We ran r2SCAN on LiIn5O8 in F-43m, No. 216 and found that its ΔE(VB1–VB2) is 0.00 eV. We ran r2SCAN+rVV10 on GaHCl2 in C2/c, No. 15 and found that its ΔE(VB1–VB2) is 0.00 eV. When C14H8N4S6 in P-1 is calculated with r2SCAN+rVV10, the ΔE(VB1–VB2) is 0.15 eV. When MgP4O11 in P21/c is calculated with r2SCAN, the ΔE(VB1–VB2) is 0.00 eV. When TiCl4·5H2O in C2/c, No. 15 is calculated with r2SCAN+rVV10, the ΔE(VB1–VB2) is 0.00 eV. When BaSrS2 in R-3m, No. 166 is calculated with r2SCAN+rVV10, the ΔE(VB1–VB2) is 0.00 eV. When K2SmYS4 in P2/m, No. 10 is calculated with r2SCAN+rVV10, the ΔE(VB1–VB2) is 0.00 eV. When Ca8AsP3Br4 in R-3m, No. 166 is calculated with r2SCAN+rVV10, the ΔE(VB1–VB2) is 0.00 eV. We ran r2SCAN+rVV10 on Rb5SbO4Br2 in Amm2 and found that its ΔE(VB1–VB2) is 0.34 eV. We ran r2SCAN+rVV10 on C8H6BrNS in P2_12_12_1, No. 19 and found that its ΔE(VB1–VB2) is 0.00 eV. We ran r2SCAN on MgNbIrZn in F-43m, No. 216 and found that its ΔE(VB1–VB2) is 0.00 eV. We ran r2SCAN+rVV10 on CsP5 in Pmc2_1, No. 26 and found that its ΔE(VB1–VB2) is 0.00 eV.